{"compound": "PdDy2Ge6", "space_group": "Cmce", "method": "r2SCAN", "remark": "4f levels left out", "calculated band gap Eg [eV]": 0.00}
{"compound": "C18H12CuIN6S2", "space_group": "P-1", "method": "r2SCAN+rVV10", "band gap pressure coefficient [meV/GPa]": 16.9, "calculated dE_g/d ln V [eV]": -0.16, "calculated direct-gap volume deformation potential aV [eV]": -0.32, "B [GPa]": 9.6}
{"compound": "Ti3SiN2", "space_group": "P6_3/mmc", "method": "r2SCAN", "formation energy [eV atom⁻¹]": -1.52}
{"compound": "YAuO2", "space_group": "R-3m", "method": "LDA", "remark": "doubtful", "average electron effective mass [mₑ]": 0.37}